Calculated properties

hexagonal Mn3Ge (+0.75% uniaxial strain parallel to [0001]) was studied in GGA-PBEsol, where its mean atomic volume equals 12 Å³ per atom.
RuNiAl2 in P4/mmm was studied in r²SCAN+rVV10, where its mean atomic volume equals 13 Å³ per atom.
Within r²SCAN, Ca5Rh2Ag2 in Cmce is found to have a mean atomic volume of 25 Å³ per atom.
Within LDA, Ca4Ir2InGaN2 in I4/mmm is found to have a mean atomic volume of 18 Å³ per atom.
Ru2CuAl2Ga in I4/mmm was studied in GGA-PBEsol, where its mean atomic volume equals 13 Å³ per atom.
Sc3TiCu2 in P4mm was studied in r²SCAN, where its mean atomic volume equals 19 Å³ per atom.
Ca2NiPd3Ga4 in P-4m2 was studied in r²SCAN, where its mean atomic volume equals 18 Å³ per atom.
AcCmZr2O7 in Imma was studied in r²SCAN, where its mean atomic volume equals 14 Å³ per atom.
Within r²SCAN, ThRhH6 in R-3m is found to have a mean atomic volume of 9 Å³ per atom.
Within r²SCAN, Na8Si7O18 in R-3m is found to have a mean atomic volume of 11 Å³ per atom.
Within PET-OMat-S (machine-learned potential), CoPdAu2In in P3m1 (+2% uniaxial strain parallel to [0001]) is found to have a mean atomic volume of 19 Å³ per atom.
Within r²SCAN, Ca2MgAsSb in Cmc2_1 (under 2 GPa) is found to have a mean atomic volume of 27 Å³ per atom.
Within r²SCAN+rVV10, C3S2 in Cmce is found to have a mean atomic volume of 20 Å³ per atom.
MgTi3O6 in R-3 was studied in r²SCAN+U, where its mean atomic volume equals 11 Å³ per atom.
Within PET-OMat-S (machine-learned potential), CrPd2Ag in P4/mmm (under 16 GPa) is found to have a mean atomic volume of 14 Å³ per atom.
Ti2V3Fe in R-3m was studied in HSE06, where its mean atomic volume equals 14 Å³ per atom.